Simulation summary

r2SCAN meta-GGA run on AgBO2 (silver metaborate) (space group No. 12) finished: Ag 4d orbital occupancy per atom = 9.8, barycentre of the filled part of the Ag 4d band referenced to the valence band edge E_v = -2.42 eV, B 2p orbital occupancy per atom = 1.0, barycentre of the filled part of the B 2p band referenced to the valence band edge E_v = -6.37 eV, O 2p orbital occupancy per atom = 4.9, barycentre of the filled part of the O 2p band referenced to the valence band edge E_v = -4.64 eV
r2SCAN meta-GGA run on SrO (strontia) (space group No. 194), +2% (11-20) biaxial strain (remark: doubtful) finished: electron effective mass m* = 0.72 m_e [experiment: unstrained SrO (Fm-3m): electron mass = 0.77 m_e (polaron, Hall mobility)]